DFT results

Compound	Symmetry	Functional	Normalized volume derivative of the magnetic moment, (V/M)(dM/dV)	Modulus of hydrostatic compression [GPa]
Ga$_2$Cu$_5$Mn	P4/mmm	r2SCAN	0.43	136
Ga$_4$Ni$_2$Co	I4/mmm	r2SCAN	1.71	149
La5AgSi2	I4/mcm	r2SCAN	6.66	41.2
Ni$_7$Co$_2$La$_3$	R-3m	r2SCAN	1.61	117
Fe$_2$Gd$_5$B$_6$	R-3m	r2SCAN	0.11	71.9
GaNiMg$_2$Ba	P4/mmm	r2SCAN	0.62	46.9
Al$_4$Ru$_3$Co	I4/mmm	r2SCAN	11.7	193
gadolinium pyrogermanate	P1	r2SCAN	0.01	119
Co$_2$P$_5$O$_{15}$	P2/c	r2SCAN+U	0.02	71.4
Li2Ca3N6	Pmma	r2SCAN	4.69	72.8
Hf3Fe8Sn	R3m	r2SCAN	1.01	154
Ru$_2$GdBa$_3$O$_9$	P6$_3$/mmc	r2SCAN	0.10	126
Pt$_9$MnHf$_2$	P4/mmm	r2SCAN	0.34	239
Al$_3$Ni$_2$Co	P4/mmm	r2SCAN	1.57	176
PdAuF4	C2/c	r2SCAN	-0.75	31.2
In$_4$PtCe	Cmcm	r2SCAN	0.41	76.4